With revTPSS, we obtain for CaSnS3 (space group R-3c) a unit cell volume (hexagonal axes, Z = 6) of 695.5 Å³. With GGA-PBEsol, we obtain for CuSbSe (space group Pnma) a unit cell volume (12 atoms) of 290.1 Å³. With r²SCAN+rVV10, we obtain for Hg3Cd4Se4S3 (space group I-4m2) a unit cell volume of 760.2 Å³ and a number of formula units Z of 2. Calculations on ordered In0.75Ga0.25S (space group Cm) with PBE+D3(BJ) yield a unit cell volume of 399.5 Å³ and a number of atoms in the cell of 16. Calculations on Ag2ZnSiS4 (space group I-4) with PET-OMat-S (machine-learned potential) yield a unit cell volume of 340.5 Å³, a number of atoms in the cell of 16 and a volume per atom of 21.28 Å³. Calculations on Rb2SiF6 (space group Fm-3m) with GGA-PBEsol yield a conventional cell volume of 592.6 Å³ and a number of formula units Z of 4. With optB86b-vdW, we obtain for TmZn (space group Pm-3m) a unit-cell volume (Z = 1) of 42.26 Å³. With PW91, we obtain for Ag2PdO2 (space group Immm) a cell volume of 141.8 Å³, a number of atoms in the cell of 10 and a volume per atom of 14.18 Å³. Calculations on LaTiC (space group Pmmn) with SG4 yield a cell volume of 120.2 Å³ and a number of atoms in the cell of 6. Calculations on Fe2CoPd3 (space group P2/m) with r²SCAN yield a conventional cell volume of 81.49 Å³ and a number of atoms in the cell of 6. With optB88-vdW, we obtain for SrTiH4 (space group R-3m) a unit cell volume (hexagonal axes, Z = 3) of 193.3 Å³. With rev-vdW-DF2, we obtain for TlInSe2 (space group Cm) a cell volume (16 atoms) of 493.0 Å³. Calculations on YBiTe (space group P4/nmm) with rVV10 yield a volume of the unit cell (Z = 2) of 184.1 Å³. With r²SCAN+rVV10, we obtain for GaBNAs (space group P3m1) a volume of the unit cell (Z = 1) of 56.25 Å³ and a volume per atom of 14.06 Å³. Calculations on bronze-phase TiO2 with PET-OMAD-S (machine-learned potential) yield a cell volume V (24 atoms) of 283.1 Å³ and a volume per atom of 11.79 Å³. With MACE-MPA-0 (machine-learned potential), we obtain for TiIrCoCu (space group F-43m) a cell volume of 212.0 Å³ and a number of formula units Z of 4. With GGA-PBEsol, we obtain for SrCo2Ge2 (space group I4/mmm) a unit cell volume (10 atoms) of 169.9 Å³ and a volume per atom of 16.99 Å³. With DFT-LDA, we obtain for Al4BiAs2Sb (space group R3m) a volume of the conventional unit cell (hexagonal axes) of 619.5 Å³ and a number of atoms in the cell of 24. Calculations on Ba3Ho2P4S16 (space group Pbcn) with rVV10 yield a unit cell volume of 2507 Å³, a number of formula units Z of 4 and a volume per atom of 25.07 Å³. Calculations on ScAuCd (space group P4/mmm) with r²SCAN yield a unit-cell volume of 117.7 Å³ and a number of atoms in the cell of 6. Calculations on ordered Ba0.75Sr0.25O (space group Cmmm) with rigid-ion Morse (force field) yield a cell volume V of 317.3 Å³ and a number of atoms in the cell of 16. With r²SCAN, we obtain for LiScAlBiO6 (space group R3) a cell volume V (hexagonal axes) of 328.8 Å³ and a number of atoms in the cell of 30. Calculations on BaMn4FeGeP2 (space group P4/mmm) with r²SCAN yield a unit cell volume of 158.6 Å³ and a number of formula units Z of 1. With GGA-PBEsol, we obtain for CaMoMnP2 (space group I-4m2) a conventional cell volume of 160.6 Å³ and a number of formula units Z of 2. With HSE03, we obtain for Eu3ScPt4 (space group P4/mmm) a conventional cell volume of 176.9 Å³ and a number of atoms in the cell of 8. Calculations on Ta2NbN3 (space group P-62m) with PET-OMAD-S (machine-learned potential) yield a volume of the conventional unit cell of 63.89 Å³, a number of formula units Z of 1 and a volume per atom of 10.65 Å³. With r²SCAN, we obtain for BeZnGe2As4 (space group I-4) a unit cell volume of 337.9 Å³, a number of formula units Z of 2 and a volume per atom of 21.12 Å³. With PET-OMat-S (machine-learned potential), we obtain for macedonite (PbTiO3) (remark: doubtful: it relaxed to a cell whose proportions differ from the given one's by over 8%) a cell volume V (5 atoms) of 70.22 Å³. Calculations on SnZn3SSe3 (space group Pmm2) with r²SCAN yield a volume of the conventional unit cell of 199.6 Å³, a number of formula units Z of 1 and a volume per atom of 24.95 Å³. Calculations on AuZn2Al6 (space group P-62m) with MACE-MPA-0 (machine-learned potential) yield a conventional cell volume (9 atoms) of 151.2 Å³ and a volume per atom of 16.80 Å³. With GGA-PBEsol, we obtain for Ni6Mn5Fe (space group C2/m) (remark: doubtful) a conventional cell volume of 256.9 Å³ and a number of atoms in the cell of 24. With PET-MAD-S 1.6 (machine-learned potential), we obtain for ZrTiGeSi3 (space group C2) a cell volume of 189.5 Å³ and a number of formula units Z of 2.